Simulation summary

FeGeNi2 in P4/mmm by r²SCAN → unit cell volume (Z = 1) 46.20 Å³
As2Ga4NP in P-4m2 by GGA-PBEsol → conventional cell volume 150.1 Å³, number of formula units Z 1
MoS4W in P-6m2 by GFN1-xTB (tight binding) (remark: doubtful: it relaxed to a cell whose proportions differ from the given one's by over 8%) → cell volume V 103.8 Å³, number of formula units Z 1
Co4NbTa in Cmc21 by MACE-MPA-0 (machine-learned potential) → cell volume V 307.4 Å³, number of formula units Z 4, volume per atom 12.81 Å³
H5RhSr2 in Pmn21 by r2SCAN+rVV10 → conventional cell volume 217.6 Å³, number of formula units Z 2
C4Sc4TeW in R-3m by r²SCAN → unit cell volume (hexagonal axes) 422.1 Å³, number of atoms in the cell 30
diamond-cubic Ge in Fd-3m by r²SCAN → cell volume 183.2 Å³, number of atoms in the cell 8
GdMgNiSn in F-43m by GGA-PBE → unit cell volume 317.0 Å³, number of atoms in the cell 16
Mg3S4Zn in P-43m by HSEsol → cell volume (8 atoms) 172.3 Å³, volume per atom 21.54 Å³
potassium osmate (K2OsO4) in P-62m by r²SCAN → unit cell volume (7 atoms) 111.3 Å³
Ho5Tl3 in C2/c by r²SCAN → volume of the unit cell 908.5 Å³, number of formula units Z 4, volume per atom 28.39 Å³
CsCl-type IrZr by RPBE → unit-cell volume (Z = 1) 36.72 Å³
LaSn in Pm-3m by r²SCAN → conventional cell volume 62.71 Å³, number of atoms in the cell 2
CoSb2Y6 in P-62m by r²SCAN → unit cell volume (Z = 1) 242.3 Å³
Fe2Ni5Pt5 in C2/m by r²SCAN → unit cell volume 312.2 Å³, number of formula units Z 2, volume per atom 13.01 Å³
Cl6CrLi3 in C2/m by r2SCAN+rVV10 → unit cell volume 382.6 Å³, number of formula units Z 2
NdTaO4 in C2/c by HSE → unit cell volume 317.8 Å³, number of formula units Z 4
IrPt4Ni3Si4 in Pm by GGA-PBEsol → volume of the conventional unit cell (12 atoms) 154.1 Å³, volume per atom 12.84 Å³
Ba2Se5Si in Cm by optB88-vdW → volume of the conventional unit cell 503.5 Å³, number of formula units Z 2
rock-salt potassium hydride by PET-OMat-S (machine-learned potential) → volume of the unit cell (8 atoms) 185.4 Å³
AlGa2N3 in R3 by r²SCAN → unit cell volume (hexagonal axes) 399.0 Å³, number of formula units Z 6
ZnGa2GeO6 in P-6m2 by r²SCAN → volume of the unit cell (10 atoms) 108.3 Å³, volume per atom 10.83 Å³
GaInO5Zn2 in P63/mmc by GGA-PBE → unit cell volume (Z = 2) 220.8 Å³
Co2FePd in I-4 by r²SCAN → unit-cell volume 393.6 Å³, number of formula units Z 8
AgLuO in P4/nmm by r²SCAN → conventional cell volume (6 atoms) 104.3 Å³
InS2Sb in R-3m by r2SCAN+rVV10 → cell volume (hexagonal axes, 12 atoms) 295.1 Å³
Al4GaPt2Si in P-6m2 by r²SCAN → cell volume (Z = 1) 127.8 Å³, volume per atom 15.97 Å³
Be3HgS2Se2 in Pmm2 by GGA-PBEsol → volume of the unit cell 143.3 Å³, number of atoms in the cell 8
CrMn5 in Amm2 by GGA-PBEsol → unit cell volume 125.9 Å³, number of formula units Z 2, volume per atom 10.49 Å³
Pt2SSe3 in P21/m by r2SCAN+D3(BJ) → cell volume V 246.1 Å³, number of atoms in the cell 12
AlC4CrTi6 in P-6m2 by GGA-PBE → cell volume (12 atoms) 150.1 Å³, volume per atom 12.51 Å³
Cd3PbTe4 in Cm by r2SCAN+rVV10 → volume of the conventional unit cell (16 atoms) 557.0 Å³